DFT results

α-WO3 (P4/nmm) ([110] axis strained by +3%, remaining dimensions unchanged) was studied in DFT-PBEsol, where its energy relative to the unstrained cell equals 20.02 meV/atom and its uniaxial stress, positive in tension equals 15.20 GPa.

Within PBE+U, Zn2STe (R3m) (-1.5% uniaxial strain along [0001], other dimensions held) is found to have a mean electron mass of 0.15 m_e.

HfTaCN (P3m1) (on the lattice of HfWCN) was studied in DFT-PBE, where its theoretical band gap equals 0.00 eV.

scheelite-type BaWO4 (I41/a) was studied in DFT-HSE06, where its energy of formation equals -2.69 eV/atom. When it is measured, the formation enthalpy is -407.7 kcal/mol (298 K).

Ra2PbSn2S5 (Pc) was studied in r2SCAN+rVV10, where its density equals 5.63 g/cm³, its energy above competing phases equals 55 meV/atom and its cohesive energy equals 4.13 eV/atom.

Within r2SCAN+rVV10, TaFe2KSe4 (Cm) is found to have a net moment of 0.00 μB/atom.

PbHgSe2 (P3m1) was studied in DFT-PBEsol, where its hole mass (harmonic mean over directions) equals 0.534 m_e.

SnEu2Cl6 (I4/mmm) was studied in r2SCAN+rVV10 (remark: the magnetic order is undecided), where its largest atomic moment equals 6.88 μB, its magnetisation equals 0.67 T, its size of the spin polarisation at Fermi level equals 82 % and its lead of parallel spins over the best other order equals 0.0 meV per magnetic atom.

BiSbS2I2 (Pm) was studied in DFT-r2SCAN, where its energy of formation equals -0.39 eV/atom.

Within r2SCAN+rVV10, TiHf2C2Cl2 (R-3m) is found to have an energy of formation of -1.51 eV/atom.

Ga2Zn (Fm-3m) was studied in DFT-PBE, where its theoretical band gap equals 0.00 eV.

Within r2SCAN+rVV10, Ni2KS3 (P-3m1) is found to have a volume of 20.0 Å³/atom.

Within DFT-r2SCAN, WNbSi4 (Cmmm) is found to have a longitudinal speed of sound in a polycrystal of 7.535 km/s, a transverse speed of sound in a polycrystal of 4.746 km/s and an elastic Debye temperature of 645.5 K.

WBa3O6 (Fm-3m) was studied in DFT-r2SCAN, where its volume equals 17.3 Å³/atom.

Within DFT-PBEsol, Mg3PSb (P3m1) (remark: doubtful) is found to have a static permittivity of 26.1.

Within DFT-HSE06, ordered Na0.5Li0.5BaF3 (Fm-3m) is found to have a theoretical band gap of 8.48 eV.

PtLi4H2F2 (I4/mmm) was studied in PET-OMAD, quasi-harmonic to first order (on a structure that the potential relaxed and DFT didn't), where its mean linear thermal expansion at 300 K by a learned potential equals 50.2 10⁻⁶/K, its thermal expansion along a at 300 K by a learned potential equals 50.4 10⁻⁶/K, its thermal expansion along b at 300 K by a learned potential equals 50.4 10⁻⁶/K and its thermal expansion along c at 300 K by a learned potential equals 49.7 10⁻⁶/K.

Within r2SCAN+D4, HgI3 (Pmmn) is found to have a width of the clear window above the lowest plasmon of 0.17 eV, a width of the hyperbolic range of photon energy of 1.44 eV, a chroma C* of 16, a lightness L* of 42, a redness a* of 4 and a yellowness b* of -16.

A 2D sheet of WSSe (P-3m1) (number of layers: 1) was studied in DFT (LDA) (remark: doubtful: it includes the strain energy of another functional's geometry), where its cleavage energy equals 0.33 J/m2.

MgLiCl3 (P-31m) was studied in r2SCAN+rVV10, where its exfoliation energy equals 14.0 meV/Å².

Within r2SCAN+rVV10, Na2NO4H (Cm) is found to have a volume of 11.7 Å³/atom.

Within DFT-HSE06, KCuSnSe3 (P2221) is found to have a volume of 27.1 Å³/atom.

Within r2SCAN+rVV10, SnPO3F (Pnma) is found to have a highest vibration at Γ, without the longitudinal shift of 1200 cm⁻¹, a strongest Raman line between 120 and 400 cm⁻¹ of 272 cm⁻¹, a scattering efficiency of the strongest Raman line between 120 and 400 cm⁻¹ of 88.8 10⁻⁹ per cm and steradian, a scattering efficiency of all the Raman lines between 120 and 400 cm⁻¹, longitudinal ones aside of 135.4 10⁻⁹ per cm and steradian and a share of the strongest Raman line between 120 and 400 cm⁻¹ in the spectrum's area of 35 %.

Within DFT-r2SCAN, CsLiRe2O8 (P-3m1) is found to have a density of 4.63 g/cm³, an energy above competing phases of 12 meV/atom and a cohesive energy of 5.35 eV/atom.